First-principles data

Within r²SCAN, Cu3Se8 (No. 148) is found to have a NN Se–Se separation of 2.31 Å and a minimum Cu–Se interatomic distance of 2.55 Å.
Within r²SCAN, the (310) surface of GeMg12Se16Zn3 (No. 217) is found to have a surface energy γ of 0.7 J/m².
La hopping between interstitial positions in monoclinic O2Zr (q = +3) was studied in HSE06 (remark: this method missed its lab check), where its [1 -1 0] migration barrier equals 2.18 eV.
Within r²SCAN, BiGePd5 (No. 123) is found to have an abs(CQ) for Bi of 96.2 MHz and a Bi NQR frequency ν_NQR (highest line) of 16.0 MHz.
Within r²SCAN, AgO2Rh (No. 194) is found to have a density ρ of 7.90 g/cm³, an E_hull (compound itself excluded from the hull) of 0 meV atom⁻¹ and an E_coh of 4.20 eV atom⁻¹.
Within r²SCAN, La4Al (I4/m) is found to have an unscreened free-electron (Drude) plasma energy of 3.62 eV, a lowest bare plasma energy over all polarisations of 3.27 eV, a lowest plasmon energy of 10.39 eV, a localised surface plasmon Q factor (−ε1/ε2) for 633 nm light of 0.56, a solar absorptance αs (opaque) of 29 % and a daylight transmission at 10 nm thickness of 17 %.
Within PBEsol, Si4TaZr5 (No. 83) is found to have a formation energy from the elements of -0.9 eV atom⁻¹.
Co4Fe5Ge (No. 166) was studied in r²SCAN, where its mean energy for a set of vacant lattice sites equals 1.31 eV.
Within r2SCAN with spin–orbit coupling, conduction electrons in C2H4N8O2Rb2 (No. 14) (remark: The electrons are so heavy that they may hop rather than move in bands, which the calculation assumes) is found to have a thermopower S with 1e+18 carriers/cm³ at 900 K of -764 uV/K, a thermopower S with 1e+19 carriers/cm³ at 900 K of -566 uV/K, a thermopower S with 1e+20 carriers/cm³ at 900 K of -366 uV/K and a thermopower S with 1e+21 carriers/cm³ at 900 K of -162 uV/K.
Within r2SCAN+rVV10, As8Be7Mg5 (No. 6) is found to have a density ρ of 3.96 g/cm³ and an E_coh of 3.50 eV atom⁻¹.
Within r2SCAN+rVV10, C9H15N3O6S (No. 2) is found to have an electric field gradient (EFG) Vzz at sulfur nuclei of -23.2 ×10²¹ V/m², a S-site field-gradient asymmetry parameter of 0.80, an abs(CQ) for S of 39.0 MHz and a S NQR frequency ν_NQR (highest line) of 21.5 MHz.
Within r²SCAN, chalcopyrite CuGaS2 (No. 122) is found to have an elastic constant C11 of 117 GPa, an elastic constant C12 of 68.5 GPa, an elastic constant C13 of 70.2 GPa, an elastic constant C33 of 120 GPa, an elastic constant C44 of 54.4 GPa and an elastic constant C66 of 54.8 GPa.
Within r²SCAN, Ga3RhSr4 (No. 25) is found to have an absorption cross section per unit volume of a small sphere in water from 400 to 700 nm of 25 μm²/μm³ and an absorption cross section per unit volume of a small sphere in water from 700 to 1350 nm of 7.4 μm²/μm³.
Within r2SCAN+rVV10, a VS2 contact to 1L-SnO is found to have a Wad (unrelaxed) of 0.272 J/m², an equilibrium interlayer distance deq of 3.35 Å, a work function Φ of the contact of 5.666 eV and a sheet-induced vacuum level shift of -0.574 eV.
Within r2SCAN with spin–orbit coupling, CuPt-ordered InGaP2 (R3m) is found to have a Seebeck coefficient S (undoped, DOS scattering, 600 K) of -879 uV/K and a Seebeck coefficient S (undoped, DOS scattering, 900 K) of -583 uV/K.
Within HSE06, a Mg substitutional on Ga in AlGa2Sb3 (No. 119) is found to have a (1-/0) level relative to the valence band maximum of 0.02 eV and a (1-/0) level's depth below the conduction band minimum of 1.16 eV.